Computed values

Formula; Symmetry; Method; Energy relative to the C2/m order [meV/atom]
Ba₂Cu₂Cd₂Te₅; P1; SevenNet-l3i5 (machine-learned potential); 28.19